When HfPt$_{2}$S$_{3}$Se$_{3}$ [P3m1] is calculated with SCAN+rVV10, the mean atomic volume is 21.0 Å3/atom. When C$_{6}$H$_{16}$Al$_{2}$Cl$_{4}$N$_{2}$ [P-1] is calculated with HSE06+D3, the maximum distance from Cl to its first-shell neighbors is 2.114 Å.